Simulation summary

Task: estimate the vdW-DF-cx result for ZnSnO2 in No. 99 (remark: doubtful).
Answer: mh* (harmonic average over directions) 1.575 mₑ